First-principles data

Compound & Space group & Functional & Theoretical G₀W₀ quasiparticle gap (excitonic effects neglected) [eV] \\
\hline
GaOF & P41212 & G₀W₀@r2SCAN, before the exciton & 6.32 \\
Ba2V2O7 & P-1 & G₀W₀@r2SCAN, before the exciton & 6.05 \\